orthorhombic LaN (Pmmn, no. 59) by r2SCAN meta-GGA → CBM effective mass 0.38 m₀
YMg2MnH8 (P-3m1) by r2SCAN meta-GGA → CBM effective mass 0.66 m₀
triclinic CaC2 (P-1, no. 2) by r²SCAN+rVV10 (remark: doubtful) → CBM effective mass 0.44 m₀
Sr6Fe5O15 (P1) by r²SCAN+U → CBM effective mass 12.00 m₀
triclinic C6H14MgN8O14 (P-1, no. 2) by r²SCAN+rVV10 → CBM effective mass 5.20 m₀
trigonal NaLiZnTe2 (P3m1, no. 156), (0001) biaxial strain, ε = -1.5% by GLLB-SC → CBM effective mass 0.15 m₀
triclinic RbLi2InBr4Cl2 (P-1, no. 2) by DFT (PBEsol) → CBM effective mass 0.66 m₀
CsNbO3 (R3m) by rSCAN → CBM effective mass 1.56 m₀
monoclinic Y3ReO8 (P21/c, no. 14) by r2SCAN meta-GGA → CBM effective mass 2.60 m₀
triclinic C10H24Cu2N4O8 (P-1, no. 2), 2 GPa by r²SCAN+D3(BJ) (remark: not the ground state; doubtful: two programs disagree under rVV10) → CBM effective mass 4.75 m₀
triclinic C10H16N4O2 (P-1, no. 2) by r²SCAN+rVV10 → CBM effective mass 28.00 m₀
hexagonal Ba2CuAgSb2 (P-6m2, no. 187), (1+1) SL by HSE06 hybrid DFT → CBM effective mass 0.27 m₀
monoclinic K2HfBr2Cl4 (C2/m, no. 12) by r²SCAN+rVV10 → CBM effective mass 2.60 m₀
AuInS2 (Pccm) by r²SCAN+rVV10 → CBM effective mass 0.33 m₀
Ba2AuP (Fm-3m) by DFT-LDA → CBM effective mass 0.11 m₀
YI2Cl (C2/m) by r²SCAN+rVV10 → CBM effective mass 1.50 m₀
monoclinic K2SmYS4 (P2/m, no. 10) by r²SCAN+rVV10 → CBM effective mass 0.59 m₀
Na3PtPu3S8 (R-3m) by r2SCAN meta-GGA → CBM effective mass 0.67 m₀
triclinic Na4MnSbO6 (P1, no. 1) by r²SCAN+U → CBM effective mass 5.90 m₀
LuInNb2O8 (Cm) by WC → CBM effective mass 1.35 m₀
tetragonal GaPaS4 (I41/amd, no. 141) by r2SCAN meta-GGA → CBM effective mass 1.10 m₀
YBiO4 (C2/c) by r²SCAN+rVV10 → CBM effective mass 0.35 m₀
cubic Fr2LiMoBr6 (Fm-3m, no. 225) by r²SCAN+U+rVV10 → CBM effective mass 1.00 m₀
triclinic Ba3Bi2O6 (P-1, no. 2) by r2SCAN meta-GGA → CBM effective mass 3.20 m₀
orthorhombic Li2InPO2N2 (Pmn21, no. 31) by r²SCAN, without spin-orbit coupling, over all directions → CBM effective mass 0.40 m₀
zinc-blende CdTe (F-43m) by DFT (PBEsol) → CBM effective mass 0.05 m₀ [measured: electron mass = 0.11 m_e (density-of-states)]
SbTeI (C2/m), carriers: electrons by HSE06 with spin-orbit coupling where it matters, over all directions → CBM effective mass 0.30 m₀
monoclinic Ag2ZrS3 (C2/m, no. 12) by r2SCAN meta-GGA → CBM effective mass 1.60 m₀
trigonal SnP2O6F2 (P-3, no. 147) by r²SCAN+rVV10 → CBM effective mass 0.75 m₀
Cs2Na2P2S6 (C2/m) by r²SCAN+rVV10 → CBM effective mass 0.71 m₀
monoclinic CaMg3GeN4 (Cm, no. 8) by r2SCAN meta-GGA → CBM effective mass 0.27 m₀
C9H19O5P (P-1) by r²SCAN+rVV10 → CBM effective mass 1.00 m₀